Computed values

- HfPt2Se3Te3 (P3m1): optB88-vdW formation energy -0.51 eV/atom
- ZnCr2Se4 (No. 227): SCAN formation energy -0.84 eV/atom
- PuOCl2 (Immm): r2SCAN+rVV10 formation energy -2.61 eV/atom
- Cd2SCl2 (No. 164): r2SCAN+rVV10 formation energy -1.15 eV/atom